DFT results

Rb3SbTe3 [R3m, rhombohedral]
functional: MACE-MPA-0 (machine-learned potential)
conventional cell volume (hexagonal axes, Z = 3): 950.3 Å³
volume per atom: 45.25 Å³

Ca2MgAl3 [P63/mmc, hexagonal]
functional: DFT (r2SCAN)
conventional cell volume: 271.6 Å³
number of atoms in the cell: 12

B13O6S9 [P321, trigonal]
functional: r2SCAN+rVV10
unit cell volume (Z = 2): 713.4 Å³

HfZr2NbSi4 [Pmm2, orthorhombic]
functional: DFT-PBEsol
unit cell volume: 135.6 Å³
number of atoms in the cell: 8
volume per atom: 16.95 Å³

Sc4Rh7Ge6 [Im-3m, cubic]
functional: DFT (r2SCAN)
volume of the unit cell: 535.8 Å³
number of formula units Z: 2

InGa3Sb2As2 [Pmm2, orthorhombic]
functional: DFT (LDA)
unit cell volume: 210.2 Å³
number of formula units Z: 1

Ge4C [R3m, rhombohedral]
functional: r2SCAN+SOC
unit cell volume (hexagonal axes): 552.1 Å³
number of formula units Z: 6
volume per atom: 18.40 Å³

TlYbS2 [R-3m, rhombohedral]
functional: DFT (r2SCAN)
unit cell volume (hexagonal axes, 12 atoms): 303.6 Å³
volume per atom: 25.30 Å³

BiMg2VO6 [Pnma]
functional: r2SCAN+rVV10
unit cell volume: 520.8 Å³
number of formula units Z: 4
volume per atom: 13.02 Å³

Cs2InCrI3Cl3 [Fmm2, orthorhombic]
functional: MACE-MPA-0 (machine-learned potential)
cell volume V: 1569 Å³
number of atoms in the cell: 40
volume per atom: 39.22 Å³

Os2Ta8V2O7 [Cmmm, orthorhombic]
functional: DFT-PBE
cell volume: 493.2 Å³
number of atoms in the cell: 38
volume per atom: 12.98 Å³

MgCdZn4S6 [P3m1]
functional: DFT-PBEsol
conventional cell volume (Z = 1): 247.9 Å³

2H-LiNbSe2
functional: DFT (r2SCAN)
cell volume V: 145.8 Å³
number of formula units Z: 2
volume per atom: 18.22 Å³

Ti2CoGa [F-43m, cubic]
functional: OFR2
volume of the unit cell (16 atoms): 221.7 Å³

BeZn3S2Se2 [Amm2, orthorhombic]
functional: DFT (r2SCAN)
cell volume V (Z = 2): 315.6 Å³

ordered K0.5Li0.5YGeS3 [P21/m, monoclinic]
functional: r2SCAN+rVV10
unit-cell volume (24 atoms): 568.1 Å³

Mg2Ge2S3Se [C2/m, monoclinic]
functional: SevenNet-0 (machine-learned potential)
unit-cell volume: 311.3 Å³
number of formula units Z: 2

Fe3GeSi3 [Pmma, orthorhombic]
functional: DFT (r2SCAN)
cell volume (14 atoms): 159.6 Å³
volume per atom: 11.40 Å³

Ni6Ga3GeAs2 [Pmn21, orthorhombic]
functional: DFT (r2SCAN)
unit cell volume: 319.2 Å³
number of atoms in the cell: 24

CuHg2AlTe4 [I-42m]
functional: r2SCAN+rVV10
unit cell volume: 490.2 Å³
number of formula units Z: 2

InBi [P4/nmm]
functional: DFT (LDA)
unit-cell volume: 113.4 Å³
number of formula units Z: 2

Cs3RbGe2Cl6Br2 [Amm2]
functional: GAM
volume of the conventional unit cell: 1031 Å³
number of formula units Z: 2

Ti4NiAg [P4/mmm]
functional: r2SCAN+rVV10
unit-cell volume: 93.79 Å³
number of formula units Z: 1

TiP-type ZrAs
functional: SCAN
cell volume (Z = 4): 162.5 Å³
volume per atom: 20.31 Å³

antifluorite Mg2Pb
functional: DFT (r2SCAN)
unit cell volume: 316.2 Å³
number of formula units Z: 4
volume per atom: 26.35 Å³

SrMg5N2Sb2 [I4/mmm, tetragonal]
functional: DFT-PBEsol
cell volume: 363.2 Å³
number of atoms in the cell: 20

Ba2AgO2Cl2 [I4/mmm, tetragonal]
functional: DFT (r2SCAN)
volume of the conventional unit cell (Z = 2): 300.3 Å³

Zn3InGaN4 [R3m]
functional: DFT (r2SCAN)
volume of the unit cell (hexagonal axes, Z = 3): 358.0 Å³

AgSnGaF6 [P312, trigonal]
functional: SevenNet-0 (machine-learned potential)
volume of the unit cell (Z = 1): 143.1 Å³
volume per atom: 15.90 Å³

Sr5Sn3 [I4/mcm, tetragonal]
functional: DFT (r2SCAN)
unit-cell volume: 1218 Å³
number of formula units Z: 4
volume per atom: 38.07 Å³

Zn2HgSeTe2 [I-4m2, tetragonal]
functional: Stillinger-Weber (force field)
volume of the unit cell: 335.9 Å³
number of formula units Z: 2

LaMg2TaN4 [Pmn21]
functional: DFT (r2SCAN)
conventional cell volume: 240.2 Å³
number of atoms in the cell: 16
volume per atom: 15.01 Å³